| crystal | space group | method | result |
|---|---|---|---|
| Ge2Sn4Se5Te | P3m1 | N12 | unit cell volume 318.2 Å³; number of formula units Z 1 |
| ZnCd3Hg2O6 | Cm | DFT (PBEsol) | unit cell volume (Z = 2) 340.0 Å³ |
| yttrium fluoride (YF3) | P63/mmc | optB86b-vdW | conventional cell volume 112.4 Å³; number of formula units Z 2; volume per atom 14.05 Å³ |
| vacancy-ordered double perovskite Cs2GeCl6 | Fm-3m | TPSS | volume of the unit cell 1195 Å³; number of formula units Z 4; volume per atom 33.19 Å³ |
| cobalt tungsten silicide (Co2WSi3) | P-4m2 | HISS+SOC | unit cell volume 78.23 Å³; number of atoms in the cell 6 |
| HfNbCSi | Pmn21 | PET-MAD-S 1.6 (machine-learned potential) | unit-cell volume (8 atoms) 120.9 Å³ |
| LaAu2AgGa2 | P-3m1 | TM | volume of the conventional unit cell (6 atoms) 120.2 Å³ |
| ordered In0.5Al1.5NAs | P3m1 | PET-OMAD-S (machine-learned potential) | unit cell volume 139.8 Å³; number of atoms in the cell 8; volume per atom 17.48 Å³ |
| ScNi4Ga2 intermetallic | P42/mnm | DFT (PBE) | volume of the unit cell 191.4 Å³; number of atoms in the cell 14 |
| potassium gold yttrium chloride (K2AuYCl6) | Fm-3m | DFT (r2SCAN) | volume of the conventional unit cell (40 atoms) 1195 Å³; volume per atom 29.87 Å³ |
| WAl intermetallic | Cmmm | PET-OMat-S (machine-learned potential) | unit cell volume 61.85 Å³; number of atoms in the cell 4 |
| Ag2Al2S3O | C2 | MACE-MPA-0 (machine-learned potential) | unit cell volume (Z = 2) 336.7 Å³; volume per atom 21.05 Å³ |
| SnSe2 | I-42d | DFT (r2SCAN) | cell volume V 390.0 Å³; number of formula units Z 4 |
| cesium scandium zinc fluoride (CsScZnF6) | P312 | DFT (r2SCAN) | unit cell volume (Z = 1) 168.4 Å³ |
| Sn2LaNbO6 | Fm-3m | SevenNet-l3i5 (machine-learned potential) | unit cell volume (40 atoms) 650.7 Å³ |
| CaMgTi2O6 | Pmn21 | DFT (PBEsol) | volume of the conventional unit cell 208.9 Å³; number of formula units Z 2 |
| MgPtNiIn intermetallic | F-43m | vdW-DF3-opt2 | volume of the conventional unit cell (16 atoms) 250.9 Å³ |
| Nb2GeSe2 | R-3m | rev-vdW-DF2 | unit cell volume (hexagonal axes, Z = 3) 309.0 Å³ |
| Ti4RuFe3 | P4/mmm | PET-OMat-S (machine-learned potential) | volume of the conventional unit cell (Z = 1) 106.9 Å³; volume per atom 13.37 Å³ |
| ScPdNi4 intermetallic | F-43m | SevenNet-0 (machine-learned potential) | unit-cell volume (24 atoms) 311.4 Å³ |
| ordered Sr0.75Ca0.25ZnO2 | Pm | SevenNet-l3i5 (machine-learned potential) | unit cell volume (16 atoms) 222.1 Å³; volume per atom 13.88 Å³ |
| SnGeSeTe | R3m | SevenNet-l3i5 (machine-learned potential) | unit cell volume (hexagonal axes) 343.3 Å³; number of formula units Z 3 |
| HfRe intermetallic | Pm-3m | DFT (r2SCAN) | conventional cell volume (Z = 1) 34.75 Å³; volume per atom 17.38 Å³ |
| In2AlAs2Sb | Cm | r²SCAN+D3(BJ) | volume of the conventional unit cell (Z = 2) 336.8 Å³ |